Calculated properties

[r2SCAN+D3(BJ)-ATM] V2Nb4CN5 (#156), neutral O at an interstitial site, 48-atom cell: density of states N(E) averaged over approximately EF ± 0.4 eV = 0.312 states/eV per atom
[DFT-r2SCAN] GaPt4La (#65): modulus of elasticity in shear = 52.7 GPa, E-modulus = 143 GPa, Poisson ratio = 0.36, calculated density = 14.9 g/cm³, bulk modulus under hydrostatic loading = 172 GPa, Ranganathan–Ostoja-Starzewski anisotropy index = 1.5